Computed values

r2SCAN+rVV10 gives Ta3Te2 (I4/mmm) a net magnetic moment of 0.00 μB per formula unit.